DFT (LDA) run on LiScTe2 (P-3m1) finished: unit-cell volume (4 atoms) = 95.17 Å³
RPBE run on orthorhombic LaFeO3 (Pnma) finished: unit-cell volume = 255.4 Å³, number of formula units Z = 4
MACE-MPA-0 (machine-learned potential) run on TaVS5 (I4mm, No. 107) finished: unit-cell volume = 454.5 Å³, number of formula units Z = 2
DFT-r2SCAN run on PbTi2O6 (C2/m, No. 12) finished: unit-cell volume (18 atoms) = 217.1 Å³